DFT results

Formula; Symmetry; Functional; Result
BaCaMgTeO6; F-43m; PBE; volume of the unit cell (40 atoms) 522.7 Å³
DyAgCu4; F-43m; HSE06; volume of the conventional unit cell (24 atoms) 378.2 Å³
Zr3W3Zn4; Amm2; PBE; conventional cell volume (20 atoms) 343.6 Å³
K3AsSe4; R3c; r²SCAN+rVV10; volume of the conventional unit cell (hexagonal axes, Z = 6) 1464 Å³
SrBaBi; I4/mmm; PBEsol; unit cell volume (12 atoms) 477.2 Å³
SrPd3; Pm-3m; r²SCAN; unit cell volume (Z = 1) 74.36 Å³
CrSi23O48; C2; r²SCAN; "unit cell volume (Z = 2) 1829 Å³; volume per atom 12.70 Å³"
SrCaScVO6; I-4; PBEsol; unit-cell volume (Z = 2) 233.9 Å³
Sn2SeS3; P-3m1; PET-OMat-S+D3(BJ) (machine-learned potential); "volume of the conventional unit cell 283.0 Å³; number of formula units Z 2; volume per atom 23.58 Å³"
Mn2FeCo5; I4/mmm; MEAM (force field); "volume of the conventional unit cell 181.6 Å³; number of atoms in the cell 16"
NbZrTi2O8; Imm2; PBE; "volume of the conventional unit cell 278.8 Å³; number of atoms in the cell 24"
Zr4Rh7Si6; Im-3m; r²SCAN; "unit cell volume 518.8 Å³; number of formula units Z 2"
hafnium diboride (HfB2); Cmmm; PBE; cell volume V (6 atoms) 59.95 Å³
Pb3HgSe2Te2; R3m; PBEsol; volume of the conventional unit cell (hexagonal axes, 24 atoms) 702.5 Å³
LaHf4Mo2; P4/nmm; r²SCAN; "unit cell volume (70 atoms) 1518 Å³; volume per atom 21.68 Å³"
vanadium sesquioxide (V2O3); Pnma; PBE; volume of the conventional unit cell (Z = 4) 188.8 Å³